Q: What does HISS give for BeZn₂S₃ (space group P3m1) (external pressure of 1 GPa)?
A: The lowest zone-center optical phonon frequency (negative if imaginary) is 70.62 cm-1.

Q: What does r²SCAN+rVV10 give for spinel Y₂CdS₄ (600 K)?
A: The third- to second-order force ratio F3/F2 in percent at classical thermal displacements is 28, the four-phonon percentage of the total scattering rate of heat-carrying phonons is 17 and the percentage contribution of tunneling to thermal conductivity is 9.

Task: estimate the r²SCAN+rVV10 result for Cs₂CeI₄Br₂ (space group C2/m).
Answer: electron DOS effective mass 34 m₀, 300 K effective density of conduction-band states NC 4.9e+21 cm⁻³, splitting between the lowest and second-lowest conduction bands 0.16 eV, effective mass of a hole (m*h) 1.1 m₀, hole density-of-states effective mass 2.0 m₀ and valence band effective density of states Nv at 300 K 7e+19 cm⁻³

Q: What does DFT-r2SCAN give for ZrAgGa (space group Amm2)?
A: The formation energy is -0.37 eV atom⁻¹.